Computed values

Sr2PdCuAs4 (Amm2) was studied in r2SCAN meta-GGA, where its energy above the hull (EAH) equals 23 meV per atom, its atomisation energy per atom equals 3.67 eV/atom, its DOS at the Fermi level equals 0.41 per eV per atom, its unrenormalised electronic heat capacity coefficient equals 7.76 mJ/(mol K²) and its mass density equals 6.19 g/cm³.

Within r2SCAN+rVV10, Cu(IO3)2·2H2O (#14) is found to have a vib. entropy (50 K) of 26 J/(mol K), a vib. entropy (100 K) of 78 J/(mol K), a vib. entropy (200 K) of 180 J/(mol K), a vib. entropy (298 K) of 262 J/(mol K), a vib. entropy (600 K) of 450 J/(mol K) and a vib. entropy (1000 K) of 610 J/(mol K).

Within PBEsol+DMFT, MnSi6 (#63) (lattice fixed to that of MnAl6) is found to have a linear specific heat coefficient γ of 16.009 mJ/(mol K²).

Zr-Ni-Al amorphous alloy (26 at.% Ni and 7 at.% Al, balance Zr) was studied in r2SCAN meta-GGA (remark: a learned potential made the glass), where its DOS at the Fermi level equals 0.95 per eV per atom and its bare linear-in-T coefficient of the electronic specific heat equals 2.6 ×10⁻⁴ k_B/K per atom.

Within r2SCAN meta-GGA, CaO6RhSr2 (#14) is found to have a vib. entropy (50 K) of 17 J/(mol K), a vib. entropy (100 K) of 62 J/(mol K), a vib. entropy (200 K) of 153 J/(mol K), a vib. entropy (298 K) of 228 J/(mol K), a vib. entropy (600 K) of 383 J/(mol K) and a vib. entropy (1000 K) of 506 J/(mol K).

Within r2SCAN meta-GGA, B2CaO6Pd (#148) is found to have a vib. entropy (50 K) of 5 J/(mol K), a vib. entropy (100 K) of 27 J/(mol K), a vib. entropy (200 K) of 85 J/(mol K), a vib. entropy (298 K) of 139 J/(mol K), a vib. entropy (600 K) of 268 J/(mol K) and a vib. entropy (1000 K) of 382 J/(mol K).

Within r2SCAN meta-GGA, CsO6Te2 (#227) is found to have an energy above the hull (EAH) of 9 meV per atom, an atomisation energy per atom of 3.75 eV/atom, a DOS at the Fermi level of 0.03 per eV per atom, an unrenormalised electronic heat capacity coefficient of 0.72 mJ/(mol K²), a mass density of 5.64 g/cm³ and a formation energy per atom including spin-orbit coupling of -1.264 eV/atom.

Within r2SCAN meta-GGA, RhS4V2 (#12) is found to have an energy above the hull (EAH) of 43 meV per atom, an atomisation energy per atom of 4.83 eV/atom, a DOS at the Fermi level of 0.46 per eV per atom, an unrenormalised electronic heat capacity coefficient of 7.63 mJ/(mol K²) and a mass density of 4.93 g/cm³.

Within r2SCAN meta-GGA, Cr3Si5Ti3 (#12) is found to have an energy above the hull (EAH) of 19 meV per atom, an atomisation energy per atom of 4.90 eV/atom, a DOS at the Fermi level of 0.53 per eV per atom, an unrenormalised electronic heat capacity coefficient of 13.8 mJ/(mol K²) and a mass density of 5.02 g/cm³.

Within r2SCAN meta-GGA, Np2Mo3Si4 (P21/c) is found to have an energy above the hull (EAH) of 0.0 meV per atom, an atomisation energy per atom of 5.48 eV/atom, a DOS at the Fermi level of 0.55 per eV per atom, an unrenormalised electronic heat capacity coefficient of 11.70 mJ/(mol K²), a mass density of 9.49 g/cm³ and a formation energy per atom including spin-orbit coupling of -0.552 eV/atom.

Within PBEsol+DMFT, B2 TiRu (Pm-3m) is found to have a linear specific heat coefficient γ of 1.318 mJ/(mol K²).

Al4IrPt4Rh (#12) was studied in PBEsol+DMFT, where its linear specific heat coefficient γ equals 6.00 mJ/(mol K²).